Calculated properties

r²SCAN+rVV10 gives CeKBr4 (#12) a hull distance of 86 meV atom⁻¹, an atomisation energy per atom of 3.93 eV per atom and a crystal density of 3.77 g/cm3. r²SCAN+U predicts that Zn2CoTeO6 (C2/c) has a hull distance of 0.0 meV atom⁻¹, a crystal density of 5.97 g/cm3 and a formation enthalpy with spin-orbit coupling of -1.484 eV per atom. r²SCAN+U+rVV10 predicts that SrPbMn2Cl8 (I-4m2) has a hull distance of 85 meV atom⁻¹, a crystal density of 3.21 g/cm3 and a formation enthalpy with spin-orbit coupling of -1.766 eV per atom. r²SCAN gives Th3P2N2 (#166) a hull distance of 0.0 meV atom⁻¹, an atomisation energy per atom of 6.74 eV per atom, a crystal density of 8.61 g/cm3 and a formation enthalpy with spin-orbit coupling of -1.854 eV per atom. r²SCAN+rVV10 predicts that C13H10N4S (#15) has a hull distance of 317 meV atom⁻¹, an atomisation energy per atom of 5.08 eV per atom and a crystal density of 1.45 g/cm3. r²SCAN+rVV10 gives HgZnSe2 (Pna21) a hull distance of 20 meV atom⁻¹, an atomisation energy per atom of 2.48 eV per atom, a crystal density of 6.92 g/cm3 and a formation enthalpy with spin-orbit coupling of -0.527 eV per atom. r²SCAN+rVV10 gives TlErSnCl6 (P312) (remark: 4f levels left out) a hull distance of 46 meV atom⁻¹, a crystal density of 4.09 g/cm3 and a formation enthalpy with spin-orbit coupling of -1.829 eV per atom. r²SCAN gives strontianite (SrCO3) a hull distance of 0.0 meV atom⁻¹, an atomisation energy per atom of 6.05 eV per atom and a crystal density of 3.80 g/cm3. Measurements on it find a density of 3.8 g/cm³ (strontianite, specific gravity of mineral). r²SCAN+rVV10 gives RbKB2Br8 (R-3) a hull distance of 1 meV atom⁻¹, an atomisation energy per atom of 3.25 eV per atom and a crystal density of 3.58 g/cm3. r²SCAN+rVV10 predicts that Np2CdCs2Se6 (#12) has a hull distance of 61 meV atom⁻¹, an atomisation energy per atom of 4.05 eV per atom, a crystal density of 5.83 g/cm3 and a formation enthalpy with spin-orbit coupling of -1.418 eV per atom. r²SCAN+rVV10 gives Li3TeSe3Cl (#160) a hull distance of 47 meV atom⁻¹, an atomisation energy per atom of 3.14 eV per atom, a crystal density of 3.46 g/cm3 and a formation enthalpy with spin-orbit coupling of -1.034 eV per atom. r²SCAN+rVV10 predicts that PdSnTe3 (C2/m) has a hull distance of 119 meV atom⁻¹, an atomisation energy per atom of 3.29 eV per atom, a crystal density of 6.20 g/cm3 and a formation enthalpy with spin-orbit coupling of -0.197 eV per atom. r²SCAN gives TiLi2GeO5 (#129) a hull distance of 1 meV atom⁻¹, an atomisation energy per atom of 5.41 eV per atom and a crystal density of 3.68 g/cm3. r²SCAN+U+rVV10 gives Cs2CaCrI6 (C2/m) a hull distance of 12 meV atom⁻¹, a crystal density of 4.41 g/cm3 and a formation enthalpy with spin-orbit coupling of -1.441 eV per atom. r²SCAN predicts that Ag2GeS3 (Cc) has a hull distance of 7 meV atom⁻¹, an atomisation energy per atom of 3.37 eV per atom and a crystal density of 4.79 g/cm3. Experiment gives Ag2GeS3 (orthorhombic, Cmc21) a density of 4.828 g/cm³ (calculated from lattice parameters, X-ray). r²SCAN+rVV10 predicts that perfluoropentacene (C22F14) has a hull distance of 304 meV atom⁻¹, an atomisation energy per atom of 5.74 eV per atom and a crystal density of 2.34 g/cm3. r²SCAN predicts that ScBaTlF6 (#149) has a hull distance of 98 meV atom⁻¹, an atomisation energy per atom of 5.15 eV per atom, a crystal density of 4.74 g/cm3 and a formation enthalpy with spin-orbit coupling of -3.638 eV per atom. r²SCAN predicts that ErHoNa2S4 (#10) (remark: 4f levels left out) has a hull distance of 0.0 meV atom⁻¹ and a crystal density of 4.73 g/cm3. r²SCAN gives AlInPb2S5 (#36) a hull distance of 7 meV atom⁻¹, an atomisation energy per atom of 3.81 eV per atom, a crystal density of 5.63 g/cm3 and a formation enthalpy with spin-orbit coupling of -0.818 eV per atom. r²SCAN+U predicts that quadruple perovskite Al4Mn3YO12 has a hull distance of 3 meV atom⁻¹ and a crystal density of 4.98 g/cm3. r²SCAN+rVV10 gives Mg2TeI2 (#166) a hull distance of 16 meV atom⁻¹, an atomisation energy per atom of 2.94 eV per atom, a crystal density of 4.61 g/cm3 and a formation enthalpy with spin-orbit coupling of -1.114 eV per atom. r²SCAN+rVV10 predicts that Ca2TlCs2Cl7 (#139) has a hull distance of 44 meV atom⁻¹, an atomisation energy per atom of 3.86 eV per atom, a crystal density of 3.41 g/cm3 and a formation enthalpy with spin-orbit coupling of -2.384 eV per atom. r²SCAN predicts that NpP4S12 (#88) has a hull distance of 0.0 meV atom⁻¹, an atomisation energy per atom of 3.70 eV per atom, a crystal density of 2.90 g/cm3 and a formation enthalpy with spin-orbit coupling of -0.533 eV per atom. r²SCAN+rVV10 gives La2ONAt (#12) a hull distance of 0.0 meV atom⁻¹, a crystal density of 6.95 g/cm3 and a formation enthalpy with spin-orbit coupling of -2.392 eV per atom. r²SCAN+rVV10 gives C9H8N12O8 (#2) a hull distance of 575 meV atom⁻¹, an atomisation energy per atom of 4.60 eV per atom and a crystal density of 1.83 g/cm3. r²SCAN+rVV10 predicts that KICl2 (#14) has a hull distance of 0.0 meV atom⁻¹, an atomisation energy per atom of 2.56 eV per atom, a crystal density of 3.06 g/cm3 and a formation enthalpy with spin-orbit coupling of -1.309 eV per atom. r²SCAN+rVV10 predicts that Au2CaF12 (#115) has a hull distance of 34 meV atom⁻¹, an atomisation energy per atom of 3.03 eV per atom, a crystal density of 4.70 g/cm3 and a formation enthalpy with spin-orbit coupling of -1.694 eV per atom. r²SCAN predicts that WCa2O5 (#62) has a hull distance of 68 meV atom⁻¹, an atomisation energy per atom of 6.22 eV per atom, a crystal density of 5.64 g/cm3 and a formation enthalpy with spin-orbit coupling of -2.921 eV per atom. r²SCAN+U predicts that Fe2Ge3O8 (#12) has a hull distance of 36 meV atom⁻¹ and a crystal density of 5.51 g/cm3. r²SCAN+rVV10 predicts that RbNaCeCl6 (P-31c) has a hull distance of 25 meV atom⁻¹, an atomisation energy per atom of 3.85 eV per atom and a crystal density of 2.61 g/cm3. r²SCAN+rVV10 predicts that Na3CaIn3Cl8 (R-3m) has a hull distance of 51 meV atom⁻¹, an atomisation energy per atom of 3.38 eV per atom and a crystal density of 2.96 g/cm3. r²SCAN gives In4MnMgS8 (#160) a hull distance of 18 meV atom⁻¹, an atomisation energy per atom of 3.68 eV per atom and a crystal density of 4.22 g/cm3.